First-principles data

Within DFT (r2SCAN), tetragonal CeRhC2 (P43, No. 78) is found to have a magnetisation of 0.20 T and a spin polarisation at Fermi level of 74 %.